Simulation summary

When NiS2O7 [P-1] is calculated with AM05 (remark: another spin order may be lower), the total spin moment is 2.0 μB per formula unit.